formula	symmetry	system	method	remark	γ_surf [J m-2]
RuGeSi(100) surface	P4/nmm, no. 129	film thickness 10.2 Å	WC	doubtful: it includes the strain energy of another functional's geometry	1.39